Calculated properties

r²SCAN predicts that NpLa<sub>2</sub>Li<sub>3</sub>S<sub>6</sub> (C2/m) has a nearest neighbours (Li–S) of 2.71 Å, a nearest neighbours (Np–S) of 2.81 Å and a nearest neighbours (La–S) of 2.88 Å. PET-MAD-S 1.6+D3(BJ) (machine-learned potential) predicts that HgLiFrS<sub>2</sub> (I-4m2) has a volume of 26.8 Å³/atom.